Calculated properties

Task: estimate the LDA result for hexagonal ScPd₂Ga in P6₃/mmc.
Answer: cell volume (Z = 2) 129.6 Å³

Q: What does r2SCAN give for monoclinic Ca₂YHfP₄ in P2/m?
A: The cell volume (Z = 1) is 179.0 Å³ and the volume per atom is 22.37 Å³.

Q: What does vdW-DF-cx give for K2NaCl3 in I4/mmm?
A: The cell volume (Z = 2) is 345.7 Å³.

Task: estimate the HSEsol+SOC result for Ca2PdZn3 in R-3m.
Answer: cell volume (hexagonal axes) 344.4 Å³ and number of atoms in the cell 18

Task: estimate the HSE06 result for monoclinic H₄ZnO₂Br₂ in C2/m.
Answer: cell volume 282.7 Å³ and number of atoms in the cell 18

Task: estimate the PET-OMat-S (machine-learned potential) result for hexagonal Ni₂PAs in P6̄m2.
Answer: cell volume 53.74 Å³, number of atoms in the cell 4 and volume per atom 13.43 Å³

Task: estimate the r2SCAN result for tetragonal LiMnAs in P4/nmm.
Answer: cell volume (Z = 2) 104.4 Å³

Q: What does r2SCANh give for hexagonal Al₄SiC₄ in P6₃mc?
A: The cell volume (Z = 2) is 200.5 Å³.

Task: estimate the PET-OMat-S (machine-learned potential) result for Hf6Nb2CrIn3 in Cmmm.
Answer: cell volume 493.3 Å³ and number of formula units Z 2

Q: What does r2SCAN give for orthorhombic Mg₂CdHgSSe₃ in Amm2?
A: The cell volume (16 atoms) is 428.1 Å³.

Q: What does WC give for B1 InN?
A: The cell volume (8 atoms) is 100.5 Å³.

Task: estimate the PET-MAD-S 1.6+D3(BJ) (machine-learned potential) result for monoclinic Cs₂RbKCl₂F₂ in P2/m.
Answer: cell volume 254.3 Å³ and number of formula units Z 1

Q: What does PBEsol give for trigonal SiSe₂ in P3₂21?
A: The cell volume is 222.8 Å³ and the number of atoms in the cell is 9.

Task: estimate the HSEsol result for orthorhombic Ti₄MgCd in Cmmm.
Answer: cell volume 213.9 Å³, number of formula units Z 2 and volume per atom 17.82 Å³

Q: What does r2SCAN+D4 give for monoclinic CuBr₂ in C2/m?
A: The cell volume (6 atoms) is 153.1 Å³.

Task: estimate the PET-MAD-S 1.6+D3(BJ) (machine-learned potential) result for orthorhombic Be₂Zn₃Se₄Te in Imm2.
Answer: cell volume 422.9 Å³ and number of atoms in the cell 20

Task: estimate the BLYP result for BaCdMoWO8 in I-4.
Answer: cell volume (24 atoms) 378.7 Å³

Task: estimate the r2SCAN result for monoclinic K₂Zn₂O₃ in P2₁/c.
Answer: cell volume (Z = 2) 207.1 Å³ and volume per atom 14.79 Å³

Q: What does WC give for cubic AuBC₄N₄ in P4̄3m?
A: The cell volume (10 atoms) is 180.6 Å³ and the volume per atom is 18.05 Å³.

Task: estimate the PBEsol result for tetragonal PSO in I4/mmm.
Answer: cell volume (Z = 4) 157.3 Å³ and volume per atom 13.11 Å³

Q: What does SevenNet-l3i5+D3(BJ) (machine-learned potential) give for tetragonal Cu₂Sb₂O₂SSe in P4mm?
A: The cell volume is 124.1 Å³ and the number of formula units Z is 1.

Q: What does r2SCAN give for tetragonal NdCo₂As₂ in I4/mmm?
A: The cell volume (10 atoms) is 165.1 Å³.

Task: estimate the r2SCAN+rVV10 result for Rb2PtI4 in I4/mmm.
Answer: cell volume 614.6 Å³ and number of formula units Z 2

Q: What does PET-OMat-S (machine-learned potential) give for ZrHf2S in Cmcm?
A: The cell volume is 306.8 Å³ and the number of atoms in the cell is 16.